## orthorhombic cobalt monoboride in Pnma
r2SCAN+rVV10 results
magnetic moment per atom: 0.0 μB/atom

## rhombohedral zirconium disulfide in R-3m, biaxially strained by +3% in the (0001) plane
GW (G0W0 from r2SCAN) results
calculated band gap: 1.9 eV
expt.: unstrained ZrS2 (P-3m1): band gap 1.82 eV

## monoclinic Li2MgHfSe4 in P2/m
PET-OMAD-S+D3(BJ) (machine-learned potential) results
lowest optical phonon frequency at Γ (imaginary shown as negative): 58.36 cm-1

## orthorhombic TiSi(110)/half-Heusler TmNiSb(110) interface
r2SCAN+rVV10 results
shortest interfacial contact distance: 2.36 Å
potential step due to the interface dipole: 0.48 eV